Computed values

Task: estimate the HSE06 hybrid DFT result for cubic calcium pyroantimonate (space group #227) (remark: without LO-TO splitting).
Answer: highest Γ-point phonon frequency 827 cm^-1

Q: What does r2SCAN meta-GGA give for tetragonal Zr2Ge2PS (space group #99)?
A: The ρ is 6.02 g/cc, the energy relative to competing phases is 91 meV per atom, the atomization energy per atom is 5.33 eV atom⁻¹ and the N(EF) is 0.20 per eV per atom.

Task: estimate the r2SCAN+rVV10 result for a-Si62H38 (mass density 1.868 g cm⁻³) (remark: a learned potential made the glass).
Answer: Young's modulus of elasticity 58.774 GPa, mean coordination 3.974, average bond length d_avg 2.348 angstrom, energy of formation 0.181 eV atom⁻¹ and P 0.614 GPa

Q: What does r2SCAN with HSE06 band edges give for a Br dopant on a N site in β-silicon nitride (Wyckoff 2c, x = 1/3, y = 2/3, z = 0.25, under growth conditions that most favour this defect) (remark: further charges may be stable)?
A: The defect formation enthalpy with the Fermi energy at midgap is 6.44 eV.